First-principles data

[r2SCAN meta-GGA] orthorhombic Rh₆NiPt in Cmmm: unit cell volume (Z = 2) = 218.1 Å³
[r2SCAN meta-GGA] tetragonal Ti₃Pd₂ in P4/mmm: unit cell volume (10 atoms) = 158.0 Å³
[HSE12+SOC] orthorhombic WV₃N₄ in Cmm2: cell volume = 138.9 Å³, number of formula units Z = 2, volume per atom = 8.684 Å³
[revTPSS] hexagonal MgTi₂C in P6₃/mmc: conventional cell volume (8 atoms) = 122.0 Å³
[r2SCAN meta-GGA] tetragonal Ba₂SrMg in P4mm: volume of the unit cell (Z = 1) = 208.6 Å³
[r2SCAN meta-GGA] orthorhombic Er₂SiO₄Se in Pbcm: cell volume (32 atoms) = 435.8 Å³
[r2SCAN meta-GGA] orthorhombic Cs₂RbLuH₆ in Amm2: cell volume (Z = 2) = 426.2 Å³
[r2SCAN meta-GGA] tetragonal PtCrSnO₆ in P4₂nm: cell volume V (Z = 2) = 194.6 Å³
[r²SCAN+rVV10] tetragonal Li₃HgSe in P4/nmm: cell volume = 182.1 Å³, number of atoms in the cell = 10
[r²SCAN+D3(BJ)] tetragonal TiSnO₄ in I4₁/amd: cell volume V (Z = 4) = 287.6 Å³, volume per atom = 11.99 Å³
[r2SCAN meta-GGA] trigonal KPdIrO₆ in P312: conventional cell volume (9 atoms) = 138.2 Å³
[r2SCAN meta-GGA] TaRhSn in F-43m: unit-cell volume (12 atoms) = 233.2 Å³
[DFT (PBEsol)] NiMoO4 in Cmcm: volume of the unit cell = 294.0 Å³, number of atoms in the cell = 24
[DFT (PBEsol)] orthorhombic Pb₄SSe₂Te in Pmmm: cell volume = 231.6 Å³, number of formula units Z = 1
[HSE06+D3] hexagonal Ga₂TeS in P6₃mc: unit-cell volume = 213.8 Å³, number of formula units Z = 2
[WC] Zr6AuSn in Pm-3: volume of the conventional unit cell = 166.3 Å³, number of atoms in the cell = 8
[HSE06 hybrid DFT] rhombohedral CdTl₄Sb₄Te in R3m: cell volume (hexagonal axes) = 1105 Å³, number of atoms in the cell = 30
[PET-OMAD-S (machine-learned potential)] monoclinic RhAsP in P2₁/c: unit cell volume = 192.4 Å³, number of formula units Z = 4
[r2SCAN meta-GGA] tetragonal Rb₂BaMgSb₂ in P4̄m2: volume of the unit cell = 255.2 Å³, number of atoms in the cell = 6
[r2SCAN meta-GGA] α-quartz GeO2 in P3221: conventional cell volume = 122.5 Å³, number of atoms in the cell = 9
[DFT (PBEsol)] VTa2Si2 in P4/mbm: unit cell volume (10 atoms) = 146.7 Å³, volume per atom = 14.67 Å³
[PET-MAD-S 1.6 (machine-learned potential)] rhombohedral Mg₂Cd₃SSe₄ in R3m: conventional cell volume (hexagonal axes) = 811.3 Å³, number of formula units Z = 3
[r2SCAN meta-GGA] triclinic Sb₂Si₃S₆ in P1̄: cell volume V (Z = 4) = 1299 Å³
[r2SCAN meta-GGA] rhombohedral TaRh₃ in R3̄m: unit cell volume (hexagonal axes, Z = 3) = 173.0 Å³